* pyrite-type PtBi2 [Pa-3]: rev-vdW-DF2 cell volume 324.6 Å³, number of atoms in the cell 12, volume per atom 27.05 Å³
* monoclinic BiBr2I4Mo [#5]: r²SCAN+rVV10 cell volume 1595 Å³, number of formula units Z 4
* trigonal Ba2CsKNa8 [#156]: PBEsol conventional cell volume 554.4 Å³, number of formula units Z 1
* orthorhombic Ca2CuO3 [#71]: r2SCAN unit cell volume (Z = 2) 148.8 Å³
* orthorhombic K2Ni3Se4 [#70]: PET-OMat-S (machine-learned potential) unit cell volume (72 atoms) 1730 Å³
* rock-salt CdTe [#225]: PBE unit-cell volume (8 atoms) 230.8 Å³, volume per atom 28.85 Å³
* hexagonal Ga4Pd2Sc3 [#174]: PBEsol conventional cell volume 152.5 Å³, number of formula units Z 1
* rhombohedral CNb2Si [#166]: r2SCAN volume of the unit cell (hexagonal axes) 170.2 Å³, number of atoms in the cell 12